We ran r²SCAN+U on Y2NiPdO6 (P21/c) and found that its energy above hull is 4 meV/atom and its density is 6.44 g/cm³.
When ScTe5(041) (Cmcm) is calculated with r²SCAN, the work function is 4.98 eV.
We ran r²SCAN+rVV10 on a W(110) [Im-3m]/La3TaO7(001) [Cmcm] stack and found that its shortest distance across is 1.92 Å.
We ran r²SCAN+U shifted to the HSE06 gap on Sr3Mn2TaO9 (P-3m1) and found that its theoretical onset above band gap is 0.15 eV, its onset of direct absorption at 10 per μm is 1.93 eV and its efficiency of an ideal solar cell 0.5 μm thick by direct absorption is 24.0 %.